Simulation summary

Rb3CrCl6 in R-3c by r2SCAN+U+rVV10 => isochoric heat capacity C$_{V}$ at T = 50 K 100 J/(mol K), isochoric heat capacity C$_{V}$ at T = 100 K 174 J/(mol K), isochoric heat capacity C$_{V}$ at T = 200 K 223 J/(mol K), isochoric heat capacity C$_{V}$ at T = 298 K 237 J/(mol K), isochoric heat capacity C$_{V}$ at T = 600 K 246 J/(mol K), isochoric heat capacity C$_{V}$ at T = 1000 K 248 J/(mol K)
Cu$_{2}$FeSe$_{4}$Si in I$\bar{4}$2m, tetragonal by r²SCAN => isochoric heat capacity C$_{V}$ at T = 50 K 63.2 J/(mol K), isochoric heat capacity C$_{V}$ at T = 100 K 124.0 J/(mol K), isochoric heat capacity C$_{V}$ at T = 200 K 171.2 J/(mol K), isochoric heat capacity C$_{V}$ at T = 298 K 185.6 J/(mol K), isochoric heat capacity C$_{V}$ at T = 600 K 196.0 J/(mol K), isochoric heat capacity C$_{V}$ at T = 1000 K 198.4 J/(mol K)
Ca2Ta2O7 in Fd-3m by r²SCAN => isochoric heat capacity C$_{V}$ at T = 50 K 36 J/(mol K), isochoric heat capacity C$_{V}$ at T = 100 K 96 J/(mol K), isochoric heat capacity C$_{V}$ at T = 200 K 175 J/(mol K), isochoric heat capacity C$_{V}$ at T = 298 K 214 J/(mol K), isochoric heat capacity C$_{V}$ at T = 600 K 255 J/(mol K), isochoric heat capacity C$_{V}$ at T = 1000 K 267 J/(mol K)
ClOY in R$\bar{3}$m, rhombohedral by r2SCAN+rVV10 => isochoric heat capacity C$_{V}$ at T = 50 K 10.5 J/(mol K), isochoric heat capacity C$_{V}$ at T = 100 K 31.8 J/(mol K), isochoric heat capacity C$_{V}$ at T = 200 K 54.6 J/(mol K), isochoric heat capacity C$_{V}$ at T = 298 K 63.9 J/(mol K), isochoric heat capacity C$_{V}$ at T = 600 K 71.7 J/(mol K), isochoric heat capacity C$_{V}$ at T = 1000 K 73.8 J/(mol K)
CuGa2AsTe2 in I-4m2 by r2SCAN+rVV10 => isochoric heat capacity C$_{V}$ at T = 50 K 52.8 J/(mol K), isochoric heat capacity C$_{V}$ at T = 100 K 101.4 J/(mol K), isochoric heat capacity C$_{V}$ at T = 200 K 133.8 J/(mol K), isochoric heat capacity C$_{V}$ at T = 298 K 142.2 J/(mol K), isochoric heat capacity C$_{V}$ at T = 600 K 147.6 J/(mol K), isochoric heat capacity C$_{V}$ at T = 1000 K 148.8 J/(mol K)
BiClO$_{3}$Se in Pnma, orthorhombic by r²SCAN => isochoric heat capacity C$_{V}$ at T = 50 K 40.8 J/(mol K), isochoric heat capacity C$_{V}$ at T = 100 K 73.8 J/(mol K), isochoric heat capacity C$_{V}$ at T = 200 K 106.2 J/(mol K), isochoric heat capacity C$_{V}$ at T = 298 K 123.0 J/(mol K), isochoric heat capacity C$_{V}$ at T = 600 K 141.0 J/(mol K), isochoric heat capacity C$_{V}$ at T = 1000 K 146.4 J/(mol K)
AgScP2S6 in P-31c by r2SCAN+rVV10 => isochoric heat capacity C$_{V}$ at T = 50 K 58 J/(mol K), isochoric heat capacity C$_{V}$ at T = 100 K 119 J/(mol K), isochoric heat capacity C$_{V}$ at T = 200 K 185 J/(mol K), isochoric heat capacity C$_{V}$ at T = 298 K 213 J/(mol K), isochoric heat capacity C$_{V}$ at T = 600 K 239 J/(mol K), isochoric heat capacity C$_{V}$ at T = 1000 K 245 J/(mol K)
CrO$_{8}$P$_{2}$ in C2/c, monoclinic by r²SCAN => isochoric heat capacity C$_{V}$ at T = 50 K 19 J/(mol K), isochoric heat capacity C$_{V}$ at T = 100 K 60 J/(mol K), isochoric heat capacity C$_{V}$ at T = 200 K 129 J/(mol K), isochoric heat capacity C$_{V}$ at T = 298 K 173 J/(mol K), isochoric heat capacity C$_{V}$ at T = 600 K 234 J/(mol K), isochoric heat capacity C$_{V}$ at T = 1000 K 258 J/(mol K)
V2O5 in C2/m by r2SCAN+rVV10 => isochoric heat capacity C$_{V}$ at T = 50 K 16.8 J/(mol K), isochoric heat capacity C$_{V}$ at T = 100 K 49.0 J/(mol K), isochoric heat capacity C$_{V}$ at T = 200 K 97.3 J/(mol K), isochoric heat capacity C$_{V}$ at T = 298 K 123.9 J/(mol K), isochoric heat capacity C$_{V}$ at T = 600 K 156.1 J/(mol K), isochoric heat capacity C$_{V}$ at T = 1000 K 167.3 J/(mol K); vs experiment: V2O5 (Pmmn): heat capacity 130.6 J/(mol K) (298.15 K)
H$_{4}$MgNiYb in P2$_{1}$3, cubic by r²SCAN => isochoric heat capacity C$_{V}$ at T = 50 K 27.3 J/(mol K), isochoric heat capacity C$_{V}$ at T = 100 K 49.0 J/(mol K), isochoric heat capacity C$_{V}$ at T = 200 K 76.3 J/(mol K), isochoric heat capacity C$_{V}$ at T = 298 K 97.3 J/(mol K), isochoric heat capacity C$_{V}$ at T = 600 K 137.2 J/(mol K), isochoric heat capacity C$_{V}$ at T = 1000 K 157.5 J/(mol K)
Sr4(CN2)N2 in Pnma by r²SCAN => isochoric heat capacity C$_{V}$ at T = 50 K 52.2 J/(mol K), isochoric heat capacity C$_{V}$ at T = 100 K 111.6 J/(mol K), isochoric heat capacity C$_{V}$ at T = 200 K 162.9 J/(mol K), isochoric heat capacity C$_{V}$ at T = 298 K 183.6 J/(mol K), isochoric heat capacity C$_{V}$ at T = 600 K 206.1 J/(mol K), isochoric heat capacity C$_{V}$ at T = 1000 K 216.0 J/(mol K)
AsFO in Cc, monoclinic by r2SCAN+rVV10 => isochoric heat capacity C$_{V}$ at T = 50 K 18.6 J/(mol K), isochoric heat capacity C$_{V}$ at T = 100 K 32.1 J/(mol K), isochoric heat capacity C$_{V}$ at T = 200 K 49.2 J/(mol K), isochoric heat capacity C$_{V}$ at T = 298 K 59.1 J/(mol K), isochoric heat capacity C$_{V}$ at T = 600 K 69.6 J/(mol K), isochoric heat capacity C$_{V}$ at T = 1000 K 72.9 J/(mol K)
SrInF5 in C2/c by r²SCAN => isochoric heat capacity C$_{V}$ at T = 50 K 44.8 J/(mol K), isochoric heat capacity C$_{V}$ at T = 100 K 91.7 J/(mol K), isochoric heat capacity C$_{V}$ at T = 200 K 135.8 J/(mol K), isochoric heat capacity C$_{V}$ at T = 298 K 153.3 J/(mol K), isochoric heat capacity C$_{V}$ at T = 600 K 168.7 J/(mol K), isochoric heat capacity C$_{V}$ at T = 1000 K 172.2 J/(mol K)
As$_{3}$Ba$_{6}$O in Cmc2$_{1}$, orthorhombic by r2SCAN+rVV10 => isochoric heat capacity C$_{V}$ at T = 50 K 139 J/(mol K), isochoric heat capacity C$_{V}$ at T = 100 K 203 J/(mol K), isochoric heat capacity C$_{V}$ at T = 200 K 234 J/(mol K), isochoric heat capacity C$_{V}$ at T = 298 K 242 J/(mol K), isochoric heat capacity C$_{V}$ at T = 600 K 248 J/(mol K), isochoric heat capacity C$_{V}$ at T = 1000 K 249 J/(mol K)
C40 NbSi$_{2}$ by r²SCAN => isochoric heat capacity C$_{V}$ at T = 50 K 4.8 J/(mol K), isochoric heat capacity C$_{V}$ at T = 100 K 26.4 J/(mol K), isochoric heat capacity C$_{V}$ at T = 200 K 54.6 J/(mol K), isochoric heat capacity C$_{V}$ at T = 298 K 64.5 J/(mol K), isochoric heat capacity C$_{V}$ at T = 600 K 72.0 J/(mol K), isochoric heat capacity C$_{V}$ at T = 1000 K 73.8 J/(mol K); vs experiment: heat capacity 64.6 J/(mol K) (298.15 K)
CuIn$_{3}$P$_{2}$S$_{2}$ in P$\bar{4}$m2, tetragonal by r²SCAN => isochoric heat capacity C$_{V}$ at T = 50 K 61.6 J/(mol K), isochoric heat capacity C$_{V}$ at T = 100 K 112.0 J/(mol K), isochoric heat capacity C$_{V}$ at T = 200 K 164.8 J/(mol K), isochoric heat capacity C$_{V}$ at T = 298 K 181.6 J/(mol K), isochoric heat capacity C$_{V}$ at T = 600 K 195.2 J/(mol K), isochoric heat capacity C$_{V}$ at T = 1000 K 197.6 J/(mol K)
Cl$_{9}$Fe$_{2}$Fr$_{3}$ in P6$_{3}$/mmc, hexagonal by r2SCAN+U+rVV10 => isochoric heat capacity C$_{V}$ at T = 50 K 151 J/(mol K), isochoric heat capacity C$_{V}$ at T = 100 K 246 J/(mol K), isochoric heat capacity C$_{V}$ at T = 200 K 314 J/(mol K), isochoric heat capacity C$_{V}$ at T = 298 K 332 J/(mol K), isochoric heat capacity C$_{V}$ at T = 600 K 344 J/(mol K), isochoric heat capacity C$_{V}$ at T = 1000 K 347 J/(mol K)
LiAlSiO4·H2O in Pna21 by r²SCAN => isochoric heat capacity C$_{V}$ at T = 50 K 19 J/(mol K), isochoric heat capacity C$_{V}$ at T = 100 K 52 J/(mol K), isochoric heat capacity C$_{V}$ at T = 200 K 108 J/(mol K), isochoric heat capacity C$_{V}$ at T = 298 K 146 J/(mol K), isochoric heat capacity C$_{V}$ at T = 600 K 199 J/(mol K), isochoric heat capacity C$_{V}$ at T = 1000 K 221 J/(mol K)
Al$_{6}$Ca$_{5}$O$_{14}$ in Cmc2$_{1}$, orthorhombic by r²SCAN => isochoric heat capacity C$_{V}$ at T = 50 K 48 J/(mol K), isochoric heat capacity C$_{V}$ at T = 100 K 160 J/(mol K), isochoric heat capacity C$_{V}$ at T = 200 K 338 J/(mol K), isochoric heat capacity C$_{V}$ at T = 298 K 440 J/(mol K), isochoric heat capacity C$_{V}$ at T = 600 K 562 J/(mol K), isochoric heat capacity C$_{V}$ at T = 1000 K 600 J/(mol K)
ZnNiO2 in R-3m by r2SCAN+U => isochoric heat capacity C$_{V}$ at T = 50 K 9.2 J/(mol K), isochoric heat capacity C$_{V}$ at T = 100 K 34.8 J/(mol K), isochoric heat capacity C$_{V}$ at T = 200 K 68.8 J/(mol K), isochoric heat capacity C$_{V}$ at T = 298 K 82.8 J/(mol K), isochoric heat capacity C$_{V}$ at T = 600 K 95.2 J/(mol K), isochoric heat capacity C$_{V}$ at T = 1000 K 98.0 J/(mol K)
BaCs$_{2}$S$_{4}$Th in P2/m, monoclinic by r2SCAN+rVV10 => isochoric heat capacity C$_{V}$ at T = 50 K 84.0 J/(mol K), isochoric heat capacity C$_{V}$ at T = 100 K 143.2 J/(mol K), isochoric heat capacity C$_{V}$ at T = 200 K 180.8 J/(mol K), isochoric heat capacity C$_{V}$ at T = 298 K 190.4 J/(mol K), isochoric heat capacity C$_{V}$ at T = 600 K 197.6 J/(mol K), isochoric heat capacity C$_{V}$ at T = 1000 K 198.4 J/(mol K)
Ca$_{4}$S$_{3}$Se in P2/c, monoclinic by r²SCAN => isochoric heat capacity C$_{V}$ at T = 50 K 37.6 J/(mol K), isochoric heat capacity C$_{V}$ at T = 100 K 113.6 J/(mol K), isochoric heat capacity C$_{V}$ at T = 200 K 170.4 J/(mol K), isochoric heat capacity C$_{V}$ at T = 298 K 185.6 J/(mol K), isochoric heat capacity C$_{V}$ at T = 600 K 196.0 J/(mol K), isochoric heat capacity C$_{V}$ at T = 1000 K 198.4 J/(mol K)
In$_{2}$S$_{4}$Sc in Imma, orthorhombic by r²SCAN => isochoric heat capacity C$_{V}$ at T = 50 K 48.3 J/(mol K), isochoric heat capacity C$_{V}$ at T = 100 K 104.3 J/(mol K), isochoric heat capacity C$_{V}$ at T = 200 K 149.8 J/(mol K), isochoric heat capacity C$_{V}$ at T = 298 K 162.4 J/(mol K), isochoric heat capacity C$_{V}$ at T = 600 K 171.5 J/(mol K), isochoric heat capacity C$_{V}$ at T = 1000 K 173.6 J/(mol K)
Al$_{2}$GaS$_{6}$Sc in C2/c, monoclinic by r²SCAN => isochoric heat capacity C$_{V}$ at T = 50 K 48 J/(mol K), isochoric heat capacity C$_{V}$ at T = 100 K 114 J/(mol K), isochoric heat capacity C$_{V}$ at T = 200 K 189 J/(mol K), isochoric heat capacity C$_{V}$ at T = 298 K 217 J/(mol K), isochoric heat capacity C$_{V}$ at T = 600 K 241 J/(mol K), isochoric heat capacity C$_{V}$ at T = 1000 K 246 J/(mol K)